DFT results

When Ca₂YRuO₆ [No. 4] is calculated with r2SCAN, the ΔE_f is -2.7 eV per atom. We ran rVV10 on HfPtS4 [P2/m] (remark: doubtful: it includes the strain energy of another functional's geometry) and found that its ΔE_f is -1.0 eV per atom. We ran r²SCAN+rVV10 on Mo2In9S4 [P-3m1] and found that its ΔE_f is -0.4 eV per atom. When RbCuS2 [Cmcm] is calculated with r2SCAN, the ΔE_f is -0.7 eV per atom.